Computed values

r2SCAN run on ordered SrMgSi₀.₇₅Ge₀.₂₅ (space group Pm) finished: ρ = 3.286 g/cm^3, mean distance to the closest neighbouring atom = 2.943 Å, cell parameter a = 7.823 Å, lattice constant b = 4.607 Å, cell length c = 8.476 Å, β (conventional cell) = 90.11 °
r2SCAN+rVV10 run on V2MoTe2Se4 (space group P3m1) finished: ρ = 6.18 g/cm^3
r2SCAN run on Sc₂MgIn₉ (space group P4/mmm) (remark: elastically unstable) finished: ρ = 6.87 g/cm^3
r2SCAN run on YTa₃N₆ (space group P2₁/c) finished: ρ = 9.69 g/cm^3, energy above the lowest-energy combination of other phases = 10 meV atom⁻¹
r2SCAN run on Mo₄Mn₅CrNi₂ (space group C2/m) finished: ρ = 9.423 g/cm^3, mean distance to the closest neighbouring atom = 2.446 Å, cell parameter a = 7.980 Å, lattice constant b = 4.617 Å, cell length c = 8.360 Å, β (conventional cell) = 108.7 °
PBEsol run on CrFe3Te4 (space group P-43m) finished: ρ = 6.723 g/cm^3, mean distance to the closest neighbouring atom = 2.498 Å, cell parameter a = 5.649 Å, avg. NN distance at the Fe site (4 neighbors) = 2.488 Å
r2SCAN+rVV10 run on melt-quenched amorphous Si₀.₆₆Ca₀.₃₄OxNy (N/(N+O) = 0.33) (remark: a learned potential made the glass) finished: mass density = 2.816 g/cm^3, E-modulus = 102.593 GPa, average coordination number of the cations = 4.701, average nearest-neighbor bond length = 2.004 Å, energy of formation = -2.480 eV per atom
r2SCAN run on MgSnF₆ (magnesium hexafluorostannate) (space group Fm3̄m) finished: ρ = 3.492 g/cm^3, mean distance to the closest neighbouring atom = 1.965 Å, cell parameter a = 7.878 Å, avg. NN distance at the Sn site (6 neighbors) = 1.964 Å
r2SCAN run on CuMg₂InTe₄ (space group I4̄2m) finished: ρ = 4.76 g/cm^3, energy above the lowest-energy combination of other phases = 22 meV atom⁻¹, crystal binding energy relative to isolated atoms = 3.04 eV per atom
r2SCAN run on Mg₃FeInN₄ (space group Cc) finished: ρ = 4.26 g/cm^3, energy above the lowest-energy combination of other phases = 41 meV atom⁻¹, crystal binding energy relative to isolated atoms = 4.02 eV per atom
r2SCAN run on NiPd₃InBi (space group P3m1) finished: ρ = 11.44 g/cm^3, mean distance to the closest neighbouring atom = 2.692 Å, cell parameter a = 4.580 Å, cell length c = 5.606 Å, avg. NN distance at the Pd site (10 neighbors) = 2.872 Å
r2SCAN run on BaZnGeSe4 (space group Ama2) finished: ρ = 4.78 g/cm^3, energy above the lowest-energy combination of other phases = -3 meV atom⁻¹, crystal binding energy relative to isolated atoms = 3.62 eV per atom [measured: density 4.897 g/cm³ (orthorhombic, from X-ray cell)]